| Crystal | Space group | Functional | Result |
|---|---|---|---|
| hexagonal CrCo5 | P-62m | SevenNet-l3i5 (machine-learned potential) | conventional cell volume (Z = 1) 63.53 Å³ |
| tetragonal KGaTe2 | I-42d | PBEsol | conventional cell volume 562.9 Å³; number of atoms in the cell 16 |
| tetragonal Sc2Ni2Sn | P4/mbm | PET-OMat-S (machine-learned potential) | conventional cell volume 170.8 Å³; number of atoms in the cell 10; volume per atom 17.08 Å³ |
| tetragonal Mo2B | I4/mcm | r2SCAN | conventional cell volume 145.7 Å³; number of formula units Z 4 |
| Ta5MoSi2 | P-4m2 | PBEsol | conventional cell volume (Z = 1) 127.6 Å³ |
| LaHfTa2N5 | Cmcm | PBE | conventional cell volume 450.7 Å³; number of atoms in the cell 36 |
| orthorhombic AuAg3 | Cmmm | EAM (force field) | conventional cell volume 134.7 Å³; number of atoms in the cell 8; volume per atom 16.84 Å³ |
| monoclinic Ba2ZnCd3O6 | C2 | WC | conventional cell volume 366.8 Å³; number of formula units Z 2; volume per atom 15.28 Å³ |
| orthorhombic Nb3TaO8 | C222 | PET-OMat-S (machine-learned potential) | conventional cell volume (24 atoms) 299.7 Å³ |
| CaC2O5 | Fdd2 | r2SCAN | conventional cell volume 718.1 Å³; number of atoms in the cell 64 |
| hexagonal CsNb3Sb5 | P6/mmm | PBE | conventional cell volume 283.8 Å³; number of atoms in the cell 9; volume per atom 31.53 Å³ |
| orthorhombic Ca6CuAu2Bi3 | Immm | vdW-DF3-opt2 | conventional cell volume 631.6 Å³; number of formula units Z 2; volume per atom 26.32 Å³ |
| trigonal NbMoSe3Te | P3m1 | rVV10 | conventional cell volume (6 atoms) 140.5 Å³ |
| tetragonal Mg3Zn2O5 | I4/mmm | rigid-ion Morse (force field) | conventional cell volume 186.7 Å³; number of formula units Z 2; volume per atom 9.337 Å³ |
| rhombohedral In4GaSb3As2 | R3m | PBEsol | conventional cell volume (hexagonal axes) 923.8 Å³; number of formula units Z 3 |
| CaLaMo2O6 | Pm | r2SCAN+U | conventional cell volume (Z = 2) 255.8 Å³; volume per atom 12.79 Å³ |
| orthorhombic Sn5GeC4 | Imm2 | PET-MAD-S 1.6 (machine-learned potential) | conventional cell volume 357.5 Å³; number of formula units Z 2 |
| tetragonal Mn4FeAl5Si5 | I4mm | r2SCAN | conventional cell volume (Z = 2) 357.0 Å³ |
| tetragonal AgZn2InS4 | I-42m | r2SCAN | conventional cell volume 350.9 Å³; number of formula units Z 2 |
| Hg4SSe3 | Cm | MACE-MPA-0 (machine-learned potential) | conventional cell volume 481.0 Å³; number of formula units Z 2 |
| LuNiP2 | Cmmm | PBE | conventional cell volume 727.7 Å³; number of formula units Z 12 |
| orthorhombic Ca2Zn4AlSi3 | C222 | SG4 | conventional cell volume 354.2 Å³; number of atoms in the cell 20; volume per atom 17.71 Å³ |
| CsDyCdSe3 | Cmcm | r2SCAN0 | conventional cell volume 764.2 Å³; number of atoms in the cell 24 |
| trigonal YSiI | P-3m1 | r2SCAN+rVV10 | conventional cell volume 164.6 Å³; number of atoms in the cell 6; volume per atom 27.43 Å³ |